{"compound": "CaC₂O₄·3H₂O", "space_group": "P1̄, #2", "method": "r2SCAN+rVV10", "exfoliation energy of the unrelaxed monolayer [meV/Å^2]": 66.3, "bulk interlayer spacing [Å]": 6.50, "minimum interatomic separation between neighbouring layers [Å]": 1.67}